Computed values

BaNb10SiO19 (P6_3, no. 173) | DFT (r2SCAN) | mean net atomic charge of Ba from Bader analysis 1.64 e | mean net atomic charge of Nb from Bader analysis 2.01 e | mean net atomic charge of Si from Bader analysis 3.33 e | mean net atomic charge of O from Bader analysis -1.32 e
Li2CaMnCl6 (R3) | r2SCAN+U | mean net atomic charge of Li from Bader analysis 0.92 e | mean net atomic charge of Ca from Bader analysis 1.60 e | mean net atomic charge of Mn from Bader analysis 1.48 e | mean net atomic charge of Cl from Bader analysis -0.82 e
Mg2NiO4 (Imma, no. 74) | r2SCAN+U | mean net atomic charge of Mg from Bader analysis 1.75 e | mean net atomic charge of Ni from Bader analysis 1.56 e | mean net atomic charge of O from Bader analysis -1.26 e
Ta3Mo3N4 (P4mm, no. 99) | DFT (r2SCAN) | mean net atomic charge of Ta from Bader analysis 1.75 e | mean net atomic charge of Mo from Bader analysis 0.51 e | mean net atomic charge of N from Bader analysis -1.70 e
Y4ZnAl (P4/mmm, no. 123) | DFT (r2SCAN) | mean net atomic charge of Y from Bader analysis 0.94 e | mean net atomic charge of Zn from Bader analysis -1.69 e | mean net atomic charge of Al from Bader analysis -1.81 e
Sr4HfTi3O12 (Cmmm) | DFT (r2SCAN) | mean net atomic charge of Sr from Bader analysis 1.63 e | mean net atomic charge of Hf from Bader analysis 2.67 e | mean net atomic charge of Ti from Bader analysis 2.34 e | mean net atomic charge of O from Bader analysis -1.35 e
Ti2Al3 (P4/m, no. 83) | DFT (r2SCAN) | mean net atomic charge of Ti from Bader analysis 0.82 e | mean net atomic charge of Al from Bader analysis -0.55 e
CeCuS2 (P21/c) | DFT (r2SCAN) | mean net atomic charge of Ce from Bader analysis 1.85 e | mean net atomic charge of Cu from Bader analysis 0.45 e | mean net atomic charge of S from Bader analysis -1.15 e